According to DFT-PBEsol, alpha-titanium (P63/mmc, #194) has a basal-plane ρλ of 12.43 10⁻¹⁶ Ω m² and a ρ0 × λ (∥ c) of 9.729 10⁻¹⁶ Ω m².